Simulation summary

compound  space group  functional  B$_0$ [GPa]
Ag$_8$CuNi intermetallic  No. 65  MACE-MPA-0 (machine-learned potential)  91